When the Mössbauer hyperfine parameters of 189Os in Os5Tb12C15 (P-62m) is calculated with r2SCAN meta-GGA, the mean isomer shift against a source of ¹⁸⁹Ir is -1.33 mm/s.

We ran r²SCAN+rVV10 on the Mössbauer hyperfine parameters of 189Os in OsO2F3 (P21/c) and found that its mean isomer shift against a source of ¹⁸⁹Ir is -1.75 mm/s.